First-principles data

| Crystal | Symmetry | Functional | Density [g/cm³] | Mean distance to the nearest neighbour [Å] | Lattice constant a [Å] | Lattice constant b [Å] | Lattice constant c [Å] | Mean distance from the Os site to its 12 nearest neighbours [Å] |
|---|---|---|---|---|---|---|---|---|
| OsFeNi4 | Pmmm | DFT (PBEsol) | 11.93 | 2.463 | 2.522 | 3.562 | 7.456 | 2.519 |